LaPtP (space group P-6m2); rev-vdW-DF2; volume of the unit cell (3 atoms) 63.05 Å³
HgZn3Se4 (space group I-42m); GGA-PBEsol; volume of the unit cell 382.0 Å³; number of atoms in the cell 16
YSc2Hf3N6 (space group C2/m); GGA-PBEsol; volume of the unit cell (24 atoms) 281.8 Å³
Ti2Zr3N5 (space group R-3m); PET-OMAD-S (machine-learned potential); volume of the unit cell (hexagonal axes, 30 atoms) 323.7 Å³; volume per atom 10.79 Å³
YNi4Cu (space group P-6m2); r²SCAN; volume of the unit cell (6 atoms) 80.64 Å³
La3Al4Ge2 (space group C2/m); HSE; volume of the unit cell 432.6 Å³; number of atoms in the cell 18; volume per atom 24.04 Å³
C19H13ClN2 (space group P-1); r2SCAN+rVV10; volume of the unit cell (70 atoms) 688.8 Å³
NbNiTe2 (space group P2_1/c); r2SCAN+rVV10; volume of the unit cell 364.6 Å³; number of atoms in the cell 16
MgY2F8 (space group C2/m); PET-OMat-S (machine-learned potential); volume of the unit cell (Z = 2) 295.0 Å³
UO2(SO4) (space group I-43d); r²SCAN; volume of the unit cell (96 atoms) 1473 Å³
rocksalt tin monoselenide (space group Fm-3m); GGA-PBEsol; volume of the unit cell 210.7 Å³; number of atoms in the cell 8
Ba4RhAuZn2 (space group P-6m2); r2SCAN+rVV10; volume of the unit cell (Z = 1) 300.2 Å³